r2SCAN+U gives manganese orthogermanate (Mn<sub>2</sub>GeO<sub>4</sub>) (Pnma) a magnetic moment per formula unit of 0.00 μB.

r2SCAN meta-GGA predicts that Hf<sub>4</sub>ZnP (I422) has a magnetic moment per formula unit of 0.00 μB.

r2SCAN+rVV10 predicts that TiIn<sub>31</sub>P<sub>32</sub> (P-43m) has a magnetic moment per formula unit of 0.00 μB.

DFT (PBEsol) predicts that H<sub>4</sub>Pb<sub>2</sub>CuO<sub>4</sub>Br<sub>2</sub> (P4mm) (remark: another spin order may be lower) has a magnetic moment per formula unit of 1.00 μB.